| Formula | Space group | System | Theory | Change of net moment [μB] |
|---|---|---|---|---|
| Sr₄Fe₄O₁₁ | Cmmm | neutral Sr vacancy defect, site 2b at 0.5 0 0, Sr-rich | r2SCAN+U | 0.0 |
| ordered In₀.₅Ga₁.₅O₃ | P1̄ | neutral In vacancy defect, In-rich | r²SCAN | 3 |